{"formula": "interstitial Na at the interface between SiO₂ and Si(110), modelled as graded", "case": "0.8×10¹⁴ per cm²", "xc": "r2SCAN meta-GGA", "remark": "includes band bending; an idealized interface; this method failed its lab check", "ΔV_dopant (electron energy, SiO₂ − Si) [eV]": -1.17}